When monoclinic In3 N3 Nb2 Ti4 (space group No. 15) is calculated with r²SCAN, the ΔEf is -1.04 eV/atom. When hexagonal Co3 V1 (space group No. 194) is calculated with r²SCAN, the ΔEf is -0.04 eV/atom. We ran r²SCAN on orthorhombic Ga2 Mg1 N4 Sn1 (space group No. 25) (remark: doubtful: two programs disagree under PBEsol) and found that its ΔEf is -0.33 eV/atom. We ran r2SCAN+rVV10 on monoclinic Be2 Cl5 Cs1 (space group No. 5) and found that its ΔEf is -1.93 eV/atom. We ran RPA@r2SCAN on hexagonal B6 Ta1 Ti2 (space group No. 191) and found that its ΔEf is -0.96 eV/atom. When DyHfF7 (space group P21) is calculated with r²SCAN, the ΔEf is -4.27 eV/atom. We ran SCAN+rVV10 on rhombohedral H1 Ta1 Te2 (space group No. 160) and found that its ΔEf is -0.41 eV/atom. We ran r²SCAN on trigonal Ca2 Mg1 Sr6 Te9 (space group No. 164) and found that its ΔEf is -1.88 eV/atom. We ran r2SCAN+U+rVV10 on cubic Cl6 Cs2 Ni1 Pb1 (space group No. 225) and found that its ΔEf is -1.67 eV/atom. We ran r²SCAN on tetragonal Cu2 O4 Ti1 (space group No. 141) and found that its ΔEf is -1.79 eV/atom. We ran r²SCAN on Ti3Co2Ga (space group P4/mmm) and found that its ΔEf is -0.35 eV/atom. When cubic Al1 Ga3 Sb4 (space group No. 215) is calculated with r2SCAN+rVV10, the ΔEf is -0.21 eV/atom.